Crystal & Space group & Functional & Result & measured \\
\hline
Cs2PbIBrCl2 & I4mm & r2SCAN+rVV10 & ΔE$_{hull}$ 8 meV/atom; atomisation energy per atom 3.20 eV/atom; theoretical density 4.28 g/cm³; formation enthalpy with spin-orbit coupling -1.698 eV/atom & - \\
CoTeO$_3$ (cobalt tellurite) & Pnma, #62 & r2SCAN+U & ΔE$_{hull}$ 41 meV/atom; theoretical density 6.41 g/cm³; formation enthalpy with spin-orbit coupling -1.201 eV/atom & - \\
C$_{11}$H$_{11}$N$_3$S$_2$ & P$\bar{1}$, #2 & r2SCAN+rVV10 & ΔE$_{hull}$ 190 meV/atom; atomisation energy per atom 4.88 eV/atom; theoretical density 1.51 g/cm³ & - \\
CsRb$_2$CdF$_5$ & Immm, #71 & r²SCAN & ΔE$_{hull}$ 3 meV/atom; atomisation energy per atom 3.64 eV/atom; theoretical density 4.52 g/cm³ & - \\
Sr$_3$B$_2$N$_4$ & P2$_1$2$_1$2$_1$, #19 & r²SCAN & ΔE$_{hull}$ 0.0 meV/atom; atomisation energy per atom 5.39 eV/atom; theoretical density 3.86 g/cm³ & Sr3B2N4 (α, cubic, Im-3m): density = 3.8 g/cm³ (calculated from X-ray cell) \\
Rb$_2$MnFeCl$_6$ & Immm, #71 & r2SCAN+U+rVV10 & ΔE$_{hull}$ 4 meV/atom; theoretical density 3.32 g/cm³ & - \\
CaO$_2$ (calcium peroxide) & C2/c, #15 & r²SCAN & ΔE$_{hull}$ 0.0 meV/atom; atomisation energy per atom 4.75 eV/atom; theoretical density 3.15 g/cm³ & CaO2 (I4/mmm): density = 3.23 g/cm³ \\
ordered Hg$_{0.5}$Zn$_{0.5}$S & Pmc2$_1$, #26 & r²SCAN & ΔE$_{hull}$ 29 meV/atom; atomisation energy per atom 2.54 eV/atom; theoretical density 6.08 g/cm³; formation enthalpy with spin-orbit coupling -0.590 eV/atom & - \\